[r2SCAN with spin–orbit coupling] Co1 Ru1 Zr2 (P4/mmm): magnetization due to electron spin = 0.18 T
[r2SCAN+rVV10] Pd20Te7 (10-11) [R-3] on an AlN (10-10) [P63mc] substrate (remark: this method failed a lab check: work of separation): work per unit area to separate the interface into two free surfaces = 1.92 J/m2
[HSE06 with r2SCAN's spin-orbit shift] MoTe2/HfSeS heterobilayer: calculated band gap of the bottom layer = 1.41 eV, calculated band gap of the top layer = 1.37 eV
[r2SCAN+U] Ag1 Fe1 La1 Mg1 O6 (Pc): electron effective mass in a direction tilted 9 degrees from the perpendicular to the ab plane = 1.2 mₑ, electron effective mass me* along the b direction = 1.9 mₑ, electron effective mass at 9° from the a axis = 3.4 mₑ